First-principles data

We ran r2SCAN on the (10-11) face of CuGe64 (space group #166) (remark: on (10−11), next to Ge) and found that its r2SCAN final-state (FS) energy of H2 split into neighbouring adsorbates is -1.02 eV. We ran r2SCAN on the (101) surface of Sc3InS (space group Pnma) (remark: on (101), next to Sc) and found that its r2SCAN final-state (FS) energy of H2 split into neighbouring adsorbates is -1.93 eV.